Calculated properties

formula & space group & case & theory & result \\
\hline
CuAl & P-6m2 & - & r2SCAN & states at the Fermi level per eV per atom of its element (Cu 3d) 0.071; states at the Fermi level per eV per atom of its element (Al 3p) 0.18 \\
ordered CaSiSb$_{1.5}$P$_{0.5}$ & C2, No. 5 & - & r²SCANh, of the electrons alone, at long wavelengths & birefringence 0.154; refractive index 3.193 \\
Li$_2$CrUS$_4$ & P2/m, No. 10 & - & r2SCAN & magnetisation 0.47 T; spin polarisation at Fermi level 100 % \\
Ca$_3$Al$_2$P$_4$ & C2/c, No. 15 & Al-on-Ca antisite, site multiplicity 4, Wyckoff letter e, coordinates 0 0.1 0.25 & r²SCAN with HSE06 band edges & zero phonon line (hole capture at charge 0) 1.28 eV; relaxation energy (hole capture at charge 0) 0.35 eV; mean phonon energy (hole capture at charge 0) 31 meV; lower bound on the Huang Rhys factor (hole capture at charge 0) 11.1; classical barrier to nonradiative capture (hole capture at charge 0) 0.63 eV; emission peak if radiative (hole capture at charge 0) 0.94 eV \\